First-principles data

lithium sodalite (Li₄Al₃Si₃O₁₂Cl) by DFT (r2SCAN) -> B/G ratio 1.60, longitudinal acoustic velocity 6.77 km/s, transverse elastic wave velocity v_t 3.95 km/s, average sound velocity 4.38 km/s, T_D 555 K, minimum lattice thermal conductivity κ_min 1.5 W m⁻¹ K⁻¹
Fm-3m Pd(100) on Cmcm ZrSi(010), fit 2 by r2SCAN+rVV10 -> ideal work of separation 5.38 J m-2, shortest nearest-neighbour distance across the interface 2.46 Å, contact potential difference Φ(Pd) − Φ(ZrSi) 0.698 eV
CdGaAlSe₃S (space group P1, no. 1) by r2SCAN+rVV10 -> density of states effective mass for electrons 0.22 m_0, 300 K effective density of conduction-band states N_C 2.5e+18 cm^-3, gap to the next-higher conduction band 0.77 eV, effective hole mass 1.1 m_0, m*_DOS,h 3.2 m_0, hole effective density of states (Nv) at room temperature 1.5e+20 cm^-3
Fe₁₅Ni (space group Pm3̄m, no. 221) by DFT (r2SCAN) -> Ni magnetic moment 1.04 μ_B
Sc₂AlN₃ (space group C2/m, no. 12) by DFT (LDA) -> V/N 10.0 Å^3/atom
BaLa₂Mn (space group R3m, no. 160) by optB88-vdW+SOC -> density of states N(E) averaged over approximately E_F ± 0.2 eV 1.418 states/eV per atom, max. atomic spin moment m_s 1.772 μ_B, largest single-atom μ_orb (magnitude) 0.004 μ_B
A15 Mo₃Ir by r2SCAN+SOC -> formation energy per atom -0.10 eV per atom
berthierite (FeSb₂S₄) (space group Pnma, no. 62) by r2SCAN+D3 (remark: D3 may have made this false) -> computed E_g 0.62 eV
Ba₃CdTa₂O₉ (space group P3̄m1, no. 164), conduction-band electrons by HSE06 + spin-orbit coupling -> Seebeck coefficient S at T = 600 K and doping concentration 1e+18 cm⁻³ -650 μV K⁻¹, Seebeck coefficient S at T = 600 K and doping concentration 1e+19 cm⁻³ -453 μV K⁻¹, Seebeck coefficient S at T = 600 K and doping concentration 1e+20 cm⁻³ -268 μV K⁻¹, Seebeck coefficient S at T = 600 K and doping concentration 1e+21 cm⁻³ -139 μV K⁻¹
ScVTe₂O₈ (space group P2₁/c, no. 14), Te-on-Sc antisite (Te_Sc), in the growth limit that most favours this defect by r2SCAN+rVV10 with HSE06 band edges -> formation energy in the +3 charge state with the Fermi level at the valence band maximum -4.94 eV, formation energy in the +2 charge state with the Fermi level at the valence band maximum -3.06 eV, formation energy in the +1 charge state with the Fermi level at the valence band maximum -1.57 eV, formation energy in the 0 charge state with the Fermi level at the valence band maximum 1.41 eV
CsRbFeF₆ (space group I4̄m2, no. 119) by r2SCAN+U -> ΔE to next VB (same spin) 1.35 eV, energy offset to the valence-band maximum of the other spin channel 1.23 eV
Mg2SnSiP4 (space group I-4), holes by HSE06 + spin-orbit coupling -> Seebeck coefficient S at T = 900 K and doping concentration 1e+18 cm⁻³ 764 μV K⁻¹, Seebeck coefficient S at T = 900 K and doping concentration 1e+19 cm⁻³ 565 μV K⁻¹, Seebeck coefficient S at T = 900 K and doping concentration 1e+20 cm⁻³ 369 μV K⁻¹, Seebeck coefficient S at T = 900 K and doping concentration 1e+21 cm⁻³ 184 μV K⁻¹